Computed values

Calculations on the chromium iridium boride Cr$_{2}$IrB$_{2}$ [Cmcm] with r²SCAN yield a crystal density of 10.6 g/cm^3.
Calculations on intermetallic NiPt$_{7}$ [Fm$\bar{3}$m] with r²SCAN yield a crystal density of 19.90 g/cm^3, an E$_{compound}$ − E$_{competing}$ phases of 5 meV/atom and an atomization energy per atom of 5.58 eV per atom.